First-principles data

crystal & symmetry & method & average high-frequency dielectric constant & static refractive index n(0) averaged over directions \\
\hline
monoclinic AlGaSb$_2$O$_8$ & No. 3 & DFT (r2SCAN) & 3.954 & 1.988 \\